Crystal & Space group & Case & Theory & Remark & Result \\
\hline
IrSn4 & P3121 & dilute Cu solute & r2SCAN meta-GGA & it replaces Sn; with a chemical potential of 0.0 eV for the replaced atom & heat of solution with respect to the pure elemental solute 0.33 eV \\
orthorhombic PtSi & Pnma & dilute Zn solute & r2SCAN meta-GGA & it replaces Si; with a chemical potential of -0.44 eV for the replaced atom & heat of solution with respect to the pure elemental solute -1.05 eV \\
L12 PtNi3 & - & dilute Zn impurity & r2SCAN meta-GGA & it replaces Ni; with a chemical potential of -0.05 eV for the replaced atom & heat of solution with respect to the pure elemental solute -0.67 eV \\
rhombohedral Bi & R-3m, No. 166 & dilute Ag impurity & r2SCAN+rVV10 & it replaces Bi & heat of solution with respect to the pure elemental solute 1.19 eV; ΔH_sol at saturation 1.19 eV; misfit volume ΔV -21.2 Å³ per solute atom \\
η-Fe3Mo3N & Fd-3m, No. 227 & dilute Cu impurity & r2SCAN meta-GGA & it replaces Fe; with a chemical potential of 0.0 eV for the replaced atom & heat of solution with respect to the pure elemental solute 0.21 eV \\
Nb & Im-3m, No. 229 & dilute W impurity & r2SCAN meta-GGA & it replaces Nb & heat of solution with respect to the pure elemental solute -0.04 eV; ΔH_sol at saturation 0.08 eV; misfit volume ΔV -2.6 Å³ per solute atom; maximum binding energy between the solute and a neighbouring vacancy 0.09 eV \\
ordered TiGe0.125Si0.875 & P-1, No. 2 & dilute substitutional B on the Si site & r2SCAN meta-GGA & with a chemical potential of -0.27 eV for the replaced atom & heat of solution with respect to the pure elemental solute 0.25 eV \\
intermetallic TiW3 & Fm-3m, No. 225 & dilute Cu impurity & r2SCAN meta-GGA & it replaces W; with a chemical potential of -0.11 eV for the replaced atom & heat of solution with respect to the pure elemental solute 0.64 eV \\